Computed values

## P$_{3}$SbSi$_{2}$Zn$_{2}$ in C2, monoclinic, with the lattice vectors of Zn$_{2}$Si$_{2}$P$_{3}$As
M05 results
calculated smallest direct gap: 2.284 eV

## Sr$_{5}$Al$_{2}$Sb$_{6}$ (strontium aluminum antimonide) in Pnma, orthorhombic, C at the Sb position, crystallographic site 8d, x/a = 0.17, y/b = 0.56, z/c = 0.17
HSE06 results
transition level above valence band (0/-1): 0.02 eV
transition level below conduction band (0/-1): 1.27 eV

## CsAsF6 in R-3m
r2SCAN results
magnetic moment: 0.00 μB/atom

## Co3H in P63/mmc
r2SCAN results
density: 8.73 g/cm³
cohesive energy: 4.08 eV/atom
states at Fermi level: 0.56 per eV per atom

## SrRu$_{2}$Si$_{2}$ (strontium ruthenium silicide) in I4/mmm, tetragonal
HSE06 results
lowest optical phonon at the zone centre (negative if imaginary): 123.0 cm⁻¹

## La8CuSn2 in C2/m
r2SCAN results
interband ε2 (0.5 eV): 85
interband ε2 (0.75 eV): 56
interband ε2 (1 eV): 40
interband ε2 (1.25 eV): 33
interband ε2 (1.5 eV): 30
interband ε2 (2 eV): 19

## As$_{2}$CdSi in P$\bar{4}$m2, tetragonal
PBEsol results
elastic constant C33: 104.0 GPa
elastic constant C44: 35.48 GPa
Poisson's ratio (Hill average): 0.329
longitudinal speed of sound in a polycrystal: 4.427 km/s
transverse speed of sound in a polycrystal: 2.235 km/s
elastic Debye temperature: 259.0 K

## Mg$_{2}$Sn$_{3}$O$_{8}$ (magnesium tin oxide) in P6$_{3}$mc, hexagonal, (11$\bar{2}$0) surface, O-terminated, with a half layer of Sn$_{2}$O$_{2}$ and Mg$_{2}$SnO$_{4}$ beneath, from the bulk band edges
r2SCAN results
surface electron affinity: 4.08 eV

## Y-Rh-Pd compound Y$_{3}$Rh$_{7}$Pd$_{2}$ in R$\bar{3}$m, rhombohedral
r2SCAN results
volume: 17.3 Å³/atom

## PdRuLa2C in P4/mmm
r2SCAN results
states at the Fermi level: 0.50 per eV per atom

## Bi$_{3}$I$_{6}$Te$_{2}$Tl in Pc, monoclinic
r2SCAN+rVV10 results
volume: 40.7 Å³/atom

## Mg$_{14}$SbSi in P$\bar{6}$m2, hexagonal
r2SCAN results
elastic constant (C11): 76.0 GPa
elastic constant (C12): 35.6 GPa
elastic constant (C13): 22.7 GPa
elastic constant (C33): 85.3 GPa
elastic constant (C44): 14.7 GPa

## SnBeS2 in R-3m, at 1.5 GPa
optB88-vdW results
density of states within about 0.2 eV of the Fermi level: 0.150 states/eV per atom
mean Fermi velocity: 5.069 10⁵ m/s

## Co-Fe compound Co$_{2}$Fe in C2/c, monoclinic, under uniaxial strain of +2.4% in the [010] direction
PBEsol results
lowest optical phonon at the zone centre (negative if imaginary): 82.10 cm⁻¹

## Hf-Zr-Ga compound HfZr$_{2}$Ga in P4/mmm, tetragonal
r2SCAN results
permittivity at 633 nm (ε1): -3.3
permittivity at 633 nm (ε2): 22

## TcCl$_{4}$ (technetium chloride) in Pbca, orthorhombic, calculated at 300 K
r2SCAN+rVV10 results
frequency below which heat is carried (50%): 33 cm-1
frequency below which heat is carried (90%): 120 cm-1

## Pd-Hg compound Pd$_{2}$Hg in P$\bar{3}$m1, trigonal
r2SCAN, intrinsic part, bands filled at 300 K results
spin Hall conductivity in r2SCAN with the spin along its own flow: 46 ħ/e S/cm
spin Hall conductivity in r2SCAN: 400 ħ/e S/cm

## Ba$_{4}$SnAs$_{4}$ (barium tin arsenide) in P4$_{2}$/nmc, tetragonal
r2SCAN+rVV10 results
density: 5.10 g/cm³
energy above competing phases: 24 meV/atom
cohesive energy: 3.92 eV/atom

## K-Pd-Ag compound K$_{2}$Pd$_{3}$Ag in R$\bar{3}$m, rhombohedral
r2SCAN results
plasma frequency: 3.52 eV
rms Fermi velocity: 5.77 ×10⁵ m/s
resistivity times mean free path: 23.8 ×10⁻¹⁶ Ω m²
lowest plasma frequency: 2.43 eV
highest plasma frequency: 3.96 eV
resistivity times mean free path along best axis: 18.6 ×10⁻¹⁶ Ω m²

## GeH on SnS
r2SCAN+rVV10 with HSE06 band edges results
electron barrier from the lower sheet into the upper: -0.226 eV

## BaCo$_{2}$Sn$_{4}$O$_{11}$ (barium cobalt tin oxide) in C2/c, monoclinic
r2SCAN+U results
distance to the next valence band of its spin: 0.06 eV

## HgSSeZn in R3m, rhombohedral
r2SCAN and r2SCAN+rVV10 results
highest polar longitudinal frequency: 329 cm-1

## Ca$_{2}$InN$_{2}$ (calcium indium nitride) in C2/m, monoclinic
r2SCAN results
elastic constant (C46): 11.8 GPa

## La$_{2}$BiInO$_{7}$ (lanthanum bismuth indium oxide) in Imma, orthorhombic, calculated at 600 K
r2SCAN results
cubic forces at classical thermal displacements percent of harmonic: 22
four phonon percent of heat carrying phonons scattering: 13
tunnelling percent of conductivity: 21